DFT results

r²SCAN predicts that Cd3Be5S4Se4 (P3m1) has a conventional cell volume (16 atoms) of 314.5 Å³.
r²SCAN gives CuNbO3 (R-3) a unit cell volume (hexagonal axes, Z = 6) of 341.1 Å³.
rev-vdW-DF2 gives BaCaH2I2 (P4mm) a unit cell volume of 156.1 Å³, a number of formula units Z of 1 and a volume per atom of 26.01 Å³.
r2SCAN+rVV10 gives Bi2O2Se (I4/mmm) a volume of the unit cell (Z = 2) of 183.5 Å³.
r²SCAN predicts that W3Cr5 (P4/mmm) has a cell volume (Z = 1) of 105.1 Å³ and a volume per atom of 13.13 Å³.
r²SCAN gives Sr2Ca3Ga2 (C2/m) a unit cell volume (14 atoms) of 499.5 Å³.
HSEsol predicts that CsAu3S2 (P-3m1) has a unit-cell volume (Z = 1) of 176.9 Å³ and a volume per atom of 29.49 Å³.
r2SCAN+U predicts that ZnPaMo2O8 (I-4) has a volume of the conventional unit cell of 271.7 Å³ and a number of formula units Z of 2.
GGA-PBEsol predicts that In5Ga2SbAs6 (R3m) has a volume of the conventional unit cell (hexagonal axes, 42 atoms) of 1156 Å³.
r2SCAN+rVV10 gives beta-silver cadmium iodide (I-4) a cell volume V (14 atoms) of 509.6 Å³.
PET-OMat-S+D3(BJ) (machine-learned potential) gives In2AlGaSSe3 (P3m1) a unit cell volume of 207.0 Å³ and a number of formula units Z of 1.
PET-OMat-S (machine-learned potential) gives WNb3O8 (Pmmm) a unit cell volume (12 atoms) of 147.7 Å³.
PET-MAD-S 1.6 (machine-learned potential) gives Cu2HgPbS2Te2 (Fmm2) a conventional cell volume of 849.3 Å³, a number of formula units Z of 4 and a volume per atom of 26.54 Å³.
GGA-PBE gives Ba3HfNb2O9 (P4/mmm) a unit cell volume (15 atoms) of 214.9 Å³.
r²SCAN predicts that Ho5BeS4 (I4/m) has a volume of the conventional unit cell (Z = 2) of 418.0 Å³.
r²SCAN predicts that Ag8Zn3NiSc4F28 (P-1) has a cell volume of 606.8 Å³ and a number of formula units Z of 1.
vdW-DF-cx predicts that HfRu3N4 (C2/m) has a unit cell volume (16 atoms) of 164.1 Å³ and a volume per atom of 10.26 Å³.
PET-OMat-S (machine-learned potential) predicts that Ni3Co2 (Cmmm) has a unit cell volume of 109.8 Å³ and a number of formula units Z of 2.
r2SCAN+rVV10 predicts that MgCdS2 (P4/mmm) has a cell volume of 75.76 Å³, a number of formula units Z of 1 and a volume per atom of 18.94 Å³.
HSE gives MgHfIrIn (F-43m) a unit cell volume of 280.4 Å³ and a number of atoms in the cell of 16.
r2SCAN+rVV10 predicts that KAg3Se2 (C2/m) has a cell volume V (Z = 4) of 562.6 Å³.
r²SCAN gives Y3CuSe6 (P-1) a cell volume (Z = 1) of 253.0 Å³.
PET-OMat-S (machine-learned potential) predicts that lithium niobate-type TiFeO3 (remark: not the ground state) has a cell volume V (hexagonal axes, 30 atoms) of 326.1 Å³ and a volume per atom of 10.87 Å³.
r2SCAN+rVV10 gives Ni11Ge2Se4 (P4mm) a unit cell volume (Z = 1) of 231.0 Å³.